- La2Ti3O9 (space group C2/m): DFT (r2SCAN) band-gap shift per unit pressure 13.6 meV/GPa, calculated band gap volume deformation potential -2.73 eV, bulk modulus 201 GPa
- BaYCuTe3 (space group P21/m): r2SCAN+rVV10 band-gap shift per unit pressure -32.7 meV/GPa, calculated band gap volume deformation potential 1.27 eV, calculated derivative of the smallest direct gap with respect to ln V 1.27 eV, bulk modulus 38.7 GPa
- KAl2(PO4)2(OH)·4H2O (space group Pba2): r2SCAN+rVV10 band-gap shift per unit pressure 78.7 meV/GPa, calculated band gap volume deformation potential -4.67 eV, calculated derivative of the smallest direct gap with respect to ln V -4.67 eV, bulk modulus 59.4 GPa
- InGaS3 (space group P61): DFT (r2SCAN) band-gap shift per unit pressure 60.8 meV/GPa, calculated band gap volume deformation potential -1.96 eV, calculated derivative of the smallest direct gap with respect to ln V -1.58 eV, bulk modulus 32.2 GPa